Calculated properties

- Li$_{4}$Sr$_{3}$Ge$_{2}$N$_{6}$ (C2/m): DFT-r2SCAN electron density-of-states effective mass 0.37 mₑ, effective DOS N$_{c}$ (T = 300 K) 5.7e+18 per cm³, E$_{CB2}$ − E$_{CB1}$ 1.04 eV, m$_{h}$* 1.1 mₑ, valence-band density-of-states effective mass 2.8 mₑ, effective density of states at the valence band edge at 300 K 1.2e+20 per cm³